Computed values

β-cobalt aluminide by EAM (force field) -> cell volume (2 atoms) 26.15 Å³, volume per atom 13.08 Å³
Ga2AlN2P (space group P3m1) by TM (remark: doubtful: the cell isn't fully relaxed) -> cell volume 82.23 Å³, number of atoms in the cell 6
gallium(II) sulfide (space group P6₃/mmc, No. 194) by vdW-DF-cx -> cell volume 73.78 Å³, number of formula units Z 2
SrPbAsI (space group Pmm2) by PBE+D3(BJ) -> cell volume 181.0 Å³, number of atoms in the cell 4
Hf4Ir3RhAs4 (space group P-43m) by LDA -> cell volume (Z = 1) 217.3 Å³
rock-salt magnesium sulfide (space group Fm3̄m, No. 225) by BLYP -> cell volume (8 atoms) 150.4 Å³, volume per atom 18.80 Å³
Ag₃TlGa₂S₆ (space group I4̄, No. 82) by PET-OMAD-S (machine-learned potential) -> cell volume 1068 Å³, number of atoms in the cell 48, volume per atom 22.24 Å³
NH₄At (space group Imm2, No. 44) by r²SCAN -> cell volume (12 atoms) 207.0 Å³, volume per atom 17.25 Å³
Pb₄AsSbBr₂ (space group P2/m, No. 10) by HSE06 -> cell volume 259.8 Å³, number of formula units Z 1
SiO2 (space group P-421m) by r²SCAN -> cell volume (Z = 10) 583.2 Å³
barium zincate (space group P3₁21, No. 152) by HSE06 -> cell volume (Z = 3) 202.6 Å³
CsCuC2 (space group P4/mmm) by vdW-DF3-opt2 -> cell volume (4 atoms) 109.0 Å³